Computed values

Within HSE06, perovskite SrBiO3 is found to have a unit cell volume (20 atoms) of 307.2 Å³.
InS (R3m) was studied in PET-OMAD-S+D3(BJ) (machine-learned potential), where its unit cell volume (hexagonal axes, 12 atoms) equals 294.3 Å³ and its volume per atom equals 24.53 Å³.